First-principles data

| Formula | Space group | Theory | Remark | Magnetic moment per formula unit [μB] |
|---|---|---|---|---|
| NpAsS | P4/nmm | LDA | another spin order may be lower | 3.52 |
| layered perovskite RuSr₂O₄ | - | PBE0 | in its own antiferromagnetic order | 0.00 |
| WMnSr₂O₆ | I4/m | EV93 | not the ground state | 5.0 |
| Zr₂Si | I4/mcm | r2SCAN+rVV10 | - | 0.00 |
| PbIn₄NaSb₃ | P4̄3m | r2SCAN+rVV10 | - | 0.00 |
| Pb₂SiSe₄ | P2₁/c | r²SCAN | - | 0.00 |
| Fe₂BiLaO₆ | R32 | r²SCAN | another spin order may be lower | 8.66 |
| PtPd₂Dy₅ | Cmcm | r²SCAN | 4f moments left out | 0.00 |
| Cu₂BaO₃ | Cmmm | r²SCAN | - | 0.00 |
| La₆ThO₁₂ | C2/m | r²SCAN | - | 0.00 |
| PbSr₃TeSe₃ | Pm3̄m | r2SCAN+rVV10 | - | 0.00 |
| SrCaTi2O6 | Pmc21 | r²SCAN | - | 0.00 |